Within PBEsol, Nb1 P2 Ta1 [Pmma] is found to have a unit cell volume of 125.8 Å³ and a number of atoms in the cell of 8.